Compound	Symmetry	Theory	Result
C14H14O2S2	P-1	r²SCAN+rVV10	energy above the convex hull 174 meV per atom; cohesive energy per atom 4.89 eV atom⁻¹; density ρ 1.49 g cm⁻³
triclinic C20H16Cl4	P-1, No. 2	r²SCAN+rVV10	energy above the convex hull 162 meV per atom; cohesive energy per atom 4.98 eV atom⁻¹; density ρ 1.66 g cm⁻³
tetragonal ordered In0.5Ga0.5S	I4/mcm, No. 140	r²SCAN	energy above the convex hull 95 meV per atom; cohesive energy per atom 3.43 eV atom⁻¹; density ρ 4.40 g cm⁻³
rhombohedral CaGeLa2O6	R-3, No. 148	r²SCAN	energy above the convex hull 58 meV per atom; cohesive energy per atom 6.20 eV atom⁻¹; density ρ 6.16 g cm⁻³
TiV3O8	P1	r²SCAN+U	energy above the convex hull 22 meV per atom; density ρ 3.92 g cm⁻³
RbCuHfSe3	P21/m	r²SCAN+rVV10	energy above the convex hull 0.0 meV per atom; cohesive energy per atom 4.59 eV atom⁻¹; density ρ 6.11 g cm⁻³; formation enthalpy with spin-orbit coupling -1.293 eV atom⁻¹
cubic Ba2PdHfO6 (barium palladium hafnium oxide)	Fm-3m, No. 225	r²SCAN	energy above the convex hull 25 meV per atom; cohesive energy per atom 5.79 eV atom⁻¹; density ρ 7.99 g cm⁻³; formation enthalpy with spin-orbit coupling -2.635 eV atom⁻¹
trigonal NiPdIrO6 (nickel palladium iridium oxide)	P-31c, No. 163	r²SCAN+U	energy above the convex hull 85 meV per atom; density ρ 7.87 g cm⁻³; formation enthalpy with spin-orbit coupling -0.784 eV atom⁻¹